Simulation summary

At the r²SCANh level, Al$_{31}$AuAs$_{31}$I (R3m) shows a formation enthalpy of -0.61 eV atom⁻¹.
According to DFT (r2SCAN), ZnAu$_6$Hf (C2/m) has a bandgap calculated with spin–orbit coupling (SOC) of 0.00 eV.
According to DFT (r2SCAN), Au$_2$ZnO$_4$ (I4$_1$/amd) has a maximum phonon wavenumber of 716 cm^-1, a phonon band centre of 335 cm^-1, a Debye temperature θ$_D$ from the average phonon frequency of 643 K, a widest phononic band gap of 225 cm^-1, a vibrational energy at 0 K of 62.4 meV/atom and a specific heat at constant volume at 298 K of 0.258 J/(g K).
At the r²SCAN + spin-orbit coupling level, Fe$_3$LaBa$_2$O$_9$ (P$\bar{3}$m1) shows a magnetocrystalline anisotropy coefficient of -0.068 MJ/m³ and an E$_{MAE}$ of -0.026 meV per magnetic atom.
According to DFT (r2SCAN), Zr$_4$Pb$_3$CaO$_{12}$ (P1) has a Pb 6s electron count per atom (filled states) of 1.9, an occupied Pb 6s band centre relative to the VBM of -5.63 eV, a Pb 6p electron count per atom (filled states) of 0.9, an occupied Pb 6p band centre relative to the VBM of -3.21 eV, a Zr 4d electron count per atom (filled states) of 1.8 and an occupied Zr 4d band centre relative to the VBM of -3.48 eV.
At the hybrid DFT (HSE06) level, the (0 0 1) facet of Rb$_3$NpO$_4$(OH)$_2$·H$_2$O (P2$_1$/c) (terminated by Rb over O, from the bulk band edges) shows a surface EA of 2.17 eV.
According to DFT (r2SCAN), Mo$_3$B$_2$ (P4/mbm) has a plasma energy ħω_p along a of 6.1 eV and a plasma energy along the c axis of 5.1 eV.
According to DFT (r2SCAN), ScCa$_3$Se$_4$ (P4/mmm) has an average QTAIM charge of Ca of 1.47 e, an average QTAIM charge of Sc of 1.65 e and an average QTAIM charge of Se of -1.51 e.
According to an optimally tuned hybrid with spin-orbit coupling, B2AsP (I-42d) has a calculated electronic band gap of 1.94 eV.
At the DFT (r2SCAN) level, AgLaBa$_2$ (P4mm) (remark: With all its spins parallel, the crystal lies 10 meV per spin above this order in r2SCAN, which is far more than in the model. So its spins don't follow the model, and none of these values can be relied on) shows a θ$_{CW}$ of 342 K.
According to DFT (r2SCAN), AcLiOS (P4/nmm) has a closest Ac–O contact distance of 2.45 Å and a closest Li–S contact distance of 2.48 Å.
At the r²SCAN+rVV10 level, P63/mcm Hf5Ge3(10-10) on Fm-3m Co2FeSi(110) shows a work per unit area to separate the interface into two free surfaces of 4.01 J/m^2, a minimum interfacial distance of 2.52 Å and a contact potential of -1.23 eV.
According to r²SCAN with HSE06 band edges, a zinc-on-sulfur antisite defect (Zn$_{\mathrm{S}}$) in ZnMg$_2$S$_3$ (Cc) (under growth conditions most conducive to the defect, on the 4a site at (0.38, 0.08, 0.13)) (remark: further charges may be stable) has a defect formation energy ΔH$_D$,q (q = +3, E$_F$ = E$_V$) of -1.68 eV, a defect formation energy ΔH$_D$,q (q = +2, E$_F$ = E$_V$) of -1.16 eV, a defect formation energy ΔH$_D$,q (q = +1, E$_F$ = E$_V$) of 0.98 eV, a defect formation energy ΔH$_D$,q (q = 0, E$_F$ = E$_V$) of 3.49 eV, a defect formation energy ΔH$_D$,q (q = -1, E$_F$ = E$_V$) of 7.02 eV and a defect formation energy ΔH$_D$,q (q = -2, E$_F$ = E$_V$) of 11.38 eV.
According to DFT (r2SCAN), CmZn3As3 (R-3) has an As NQCC (absolute value) of 29.9 MHz and a frequency of the uppermost As NQR line of 15.5 MHz.
According to DFT (r2SCAN), Al$_6$Cr (Cmcm) has a shear elastic modulus of 55.7 GPa, a Young's modulus of 139 GPa, a Poisson ratio (ν) of 0.25, a density of 3.23 g/cm³, a bulk modulus (K) of 91.7 GPa and a universal anisotropy of 0.25.
According to r²SCAN+rVV10, a-(HfO$_2$)$_{0.577}$(Al$_2$O$_3$)$_{0.153}$(ZrO$_2$)$_{0.196}$(Ta$_2$O$_5$)$_{0.074}$ (remark: a learned potential made the glass) has a density of 7.457 g/cm³, a Young's modulus of 144.209 GPa, a mean cation coordination number of 5.965, a mean bond length ⟨d⟩ of 2.042 Å and a formation energy of -3.504 eV atom⁻¹.